DFT results

- MgCo2Ge2 (I4/mmm): r2SCAN wavelength (dip in reflectance) 540 nm, reflectance (dip in reflectance) 36 %
- Ru₂Ta₂Zr (Cmcm, orthorhombic): r2SCAN wavelength (dip in reflectance) 720 nm, reflectance (dip in reflectance) 53 %
- Ni₅LaP₂ (Immm, orthorhombic): r2SCAN wavelength (dip in reflectance) 420 nm, reflectance (dip in reflectance) 39 %
- Cu₂YCeSi₂ (P-3m1, trigonal): r2SCAN wavelength (dip in reflectance) 410 nm, reflectance (dip in reflectance) 31 %
- GaHgCs₂I₃ (Immm, orthorhombic): r2SCAN+rVV10 wavelength (dip in reflectance) 510 nm, reflectance (dip in reflectance) 13 %
- Sn₃Sr₂Ge (Pmm2, orthorhombic): r2SCAN wavelength (dip in reflectance) 680 nm, reflectance (dip in reflectance) 39 %
- CaCo2Ga (R-3m): r2SCAN wavelength (dip in reflectance) 480 nm, reflectance (dip in reflectance) 44 %
- AuCuSc₂ (P4/mmm, tetragonal): r2SCAN wavelength (dip in reflectance) 480 nm, reflectance (dip in reflectance) 27 %
- CaSrSi₃ (Cmcm, orthorhombic): r2SCAN wavelength (dip in reflectance) 560 nm, reflectance (dip in reflectance) 22 %
- LuAg6O8Cl (Fm-3m): r2SCAN wavelength (dip in reflectance) 580 nm, reflectance (dip in reflectance) 20 %
- Nb₂SeS₃ (P3m1, trigonal): r2SCAN+rVV10 wavelength (dip in reflectance) 580 nm, reflectance (dip in reflectance) 31 %
- Al₂Ba₃Ge₂ (C2/m, monoclinic): r2SCAN wavelength (dip in reflectance) 700 nm, reflectance (dip in reflectance) 37 %
- Zn₄Pt₃MgLa₂ (P-4m2, tetragonal): r2SCAN wavelength (dip in reflectance) 440 nm, reflectance (dip in reflectance) 41 %
- Pt₁₂Hf₃Sc (P4/mmm, tetragonal): r2SCAN wavelength (dip in reflectance) 530 nm, reflectance (dip in reflectance) 53 %
- BiIn₃ (I4/mmm, tetragonal): r2SCAN+rVV10 wavelength (dip in reflectance) 560 nm, reflectance (dip in reflectance) 78 %
- Zn₃CuSc (P2₁/m, monoclinic): r2SCAN wavelength (dip in reflectance) 450 nm, reflectance (dip in reflectance) 46 %